compound & space group & method & result \\
\hline
MgZnAsCl & P3m1 & PBEsol & volume of the conventional unit cell (4 atoms) 102.1 Å³; volume per atom 25.52 Å³ \\
Ba2SeH2 & I4/mmm & vdW-DF3-opt2 & conventional cell volume 238.3 Å³; number of atoms in the cell 10 \\
Y$_{3}$ZnAlIn & No. 139 & HSE06 & volume of the unit cell 582.9 Å³; number of atoms in the cell 24; volume per atom 24.29 Å³ \\
CsRbHgBr4 & P21/m & r²SCAN+rVV10 & cell volume (Z = 2) 522.3 Å³; volume per atom 37.31 Å³ \\